Computed values

half-Heusler IrTiAs, T = 600 K; DFT (r2SCAN); frequency at 50% cumulative lattice thermal conductivity 73 cm⁻¹; frequency at 90% cumulative lattice thermal conductivity 139 cm⁻¹